Computed values

[r2SCAN meta-GGA] Y5Ni6 (space group Cmmm): cell volume per atom = 19.3 A^3/atom
[DFT (PBEsol)] YTc4Si2 (space group Cmmm): cell volume per atom = 16.0 A^3/atom